Crystal, Space group, System, Theory, Remark, Result
Sr2CaAg9, R-3m, -, r2SCAN meta-GGA, -, VLT (10 nm film) 50 %; hyperbolic window width 0.00 eV; mean imaginary part of the interband dielectric function from 800 to 2500 nm 44
LaFe2Zn2C, "P4/mmm, tetragonal", constrained to the LaRu2Zn2C lattice, r2SCAN meta-GGA, -, net spin moment 0.79 μB per atom
Ho2SiI2, R-3m, -, HSE06 hybrid DFT, 4f levels left out, calculated electronic band gap 0.37 eV
Hf2Pt9Ga, "P4/mmm, tetragonal", -, r2SCAN meta-GGA, -, volume-specific absorption cross-section σ_abs/V of a small sphere in H₂O (400–700 nm) 8.1 μm²/μm³; volume-specific absorption cross-section σ_abs/V of a small sphere in H₂O (700–1350 nm) 2.5 μm²/μm³
Nb5Zn, "Cmmm, orthorhombic", -, HSE06 hybrid DFT, -, calculated electronic band gap 0.00 eV
La2CoCuAu, "Cmcm, orthorhombic", -, r2SCAN meta-GGA, -, E_form -0.35 eV per atom
Sr2Nb5O9, "P4/mmm, tetragonal", -, r2SCAN meta-GGA, -, principal component of the electric field gradient at the strontium site -0.35 ×10²¹ V/m²; strontium electric field gradient (EFG) asymmetry parameter 0.00; modulus of the strontium nuclear quadrupole coupling e²Qq/h 2.58 MHz; highest pure quadrupole resonance frequency of strontium 0.430 MHz
AgCu7F12, "Im-3, cubic", -, HSE06 hybrid DFT, -, calculated electronic band gap 0.00 eV
Ba3SrCa2Mo2O12, "P-4m2, tetragonal", -, r2SCAN meta-GGA, -, atomic volume 14.6 Å3/atom
ScNi4Sn, "F-43m, cubic", -, PBEsol + SOC, -, ⟨v_F²⟩^(1/2) 0.25 ×10⁶ m/s; ω_log 13 meV; Allen–Dynes root-mean-square phonon frequency ω2 18 meV; electron-phonon coupling constant λ times mean square phonon energy 120 meV²; energy below which phonons contribute 50% of the EPC constant λ 11 meV; ħω_max 44 meV
P-6m2 ZrTe(10-10) on Cmcm Sr2Ta2O7(010), -, -, r2SCAN+rVV10, -, shortest nearest-neighbor distance across the interface 3.43 Å; interface dipole barrier 0.05 eV
Sr3Lu4O9, "R3, rhombohedral", -, r2SCAN meta-GGA, -, vib. free energy (50 K) 51 meV atom⁻¹; vib. free energy (100 K) 48 meV atom⁻¹; vib. free energy (200 K) 35 meV atom⁻¹; vib. free energy (298 K) 13 meV atom⁻¹; vib. free energy (600 K) -94 meV atom⁻¹; vib. free energy (1000 K) -292 meV atom⁻¹
Ba3CrTa2O9, C2/m, -, r2SCAN+U and HSE06, -, wavenumber ν̃ of the most intense IR line 219 cm⁻¹; maximum IR mode intensity 2752 km/mol; infrared intensity sum 16972 km/mol; highest polar longitudinal optical phonon frequency 817 cm⁻¹
Sc2Pd8Te, P4/mmm, -, r2SCAN meta-GGA, -, E_form -0.74 eV per atom
CaZr2Zn3, "P4/mmm, tetragonal", -, r2SCAN meta-GGA, -, modulus of the zirconium nuclear quadrupole coupling e²Qq/h 20.2 MHz; highest pure quadrupole resonance frequency of zirconium 6.07 MHz
ordered AlAs0.5P0.5, "I-42d, tetragonal", -, r2SCAN meta-GGA, signs depend on the cell's orientation, piezoelectric modulus e14 0.03 C m⁻²; piezoelectric modulus e36 0.03 C m⁻²